We ran PET-OMat-S (machine-learned potential) on LuInGa2O6 (P-3m1) and found that its unit cell volume is 120.9 Å³, its number of formula units Z is 1 and its volume per atom is 12.09 Å³.
We ran BEEF-vdW on Mo2Nb3Ta2 (R-3m) and found that its unit cell volume (hexagonal axes) is 366.6 Å³, its number of atoms in the cell is 21 and its volume per atom is 17.46 Å³.
When NiAs-type PtSb (P63/mmc) is calculated with PBE, the unit cell volume (4 atoms) is 85.58 Å³.
We ran r2SCAN on TiS (titanium monosulphide) (R-3m) and found that its unit cell volume (hexagonal axes, 24 atoms) is 378.0 Å³.
When Al3Fe2Li (Pmmm) is calculated with r2SCAN, the unit cell volume is 78.42 Å³ and the number of formula units Z is 1.
When Ru2Si (I4/mmm) is calculated with r2SCAN, the unit cell volume (Z = 2) is 77.04 Å³.
We ran r2SCAN on CuBS2 (I-42d) and found that its unit cell volume (Z = 4) is 225.0 Å³ and its volume per atom is 14.06 Å³.
We ran r2SCAN on Cs2F6RbSc (Fm-3m) and found that its unit cell volume (Z = 4) is 823.1 Å³.
We ran MACE-MPA-0 (machine-learned potential) on Ru3CoNi2 (Cm) and found that its unit cell volume (12 atoms) is 150.4 Å³ and its volume per atom is 12.53 Å³.
When EuMg (Pm-3m) is calculated with PBE, the unit cell volume is 63.99 Å³ and the number of formula units Z is 1.
When CCaNi3Zn (P6/mmm) is calculated with r2SCAN, the unit cell volume is 150.8 Å³ and the number of formula units Z is 2.
When Pb3C2Ge (P3m1) is calculated with rev-vdW-DF2, the unit cell volume is 275.3 Å³ and the number of atoms in the cell is 12.
When HgPb3S6Sn2 (C2/m) is calculated with PET-MAD-S 1.6 (machine-learned potential), the unit cell volume (Z = 2) is 629.9 Å³.
We ran PBE on AsGa2Mn2Rh3 (Pbam) and found that its unit cell volume is 226.2 Å³ and its number of formula units Z is 2.
When FeGePdS4Sn (P21/c) is calculated with r2SCAN+rVV10, the unit cell volume (64 atoms) is 1131 Å³.
When ordered In0.75Al0.25N (P-43m) is calculated with PBEsol, the unit cell volume is 112.0 Å³ and the number of atoms in the cell is 8.
When V3Ni2 (I4/mmm) is calculated with MACE-MPA-0 (machine-learned potential), the unit cell volume (10 atoms) is 122.3 Å³ and the volume per atom is 12.23 Å³.
We ran r2SCAN+rVV10 on LuO6Sr2Ta (R-3) and found that its unit cell volume (hexagonal axes) is 412.8 Å³ and its number of formula units Z is 3.
We ran PBEsol on ordered PbS0.25Se0.25Te0.5 (Pmm2) and found that its unit cell volume is 242.0 Å³ and its number of atoms in the cell is 8.
When Hg2InNaS4 (I-42m) is calculated with r2SCAN, the unit cell volume (Z = 2) is 420.2 Å³.
We ran PBEsol on Ca2PtN2 (I4/mmm) and found that its unit cell volume is 155.6 Å³ and its number of atoms in the cell is 10.
We ran PBEsol on Hg3SeTe2 (Cc) and found that its unit cell volume (24 atoms) is 783.5 Å³.
We ran bond-order (force field) on wurtzite cadmium(II) telluride and found that its unit cell volume (4 atoms) is 136.3 Å³ and its volume per atom is 34.09 Å³.
When AsRbZn (P4/nmm) is calculated with N12, the unit cell volume is 157.8 Å³, the number of formula units Z is 2 and the volume per atom is 26.30 Å³.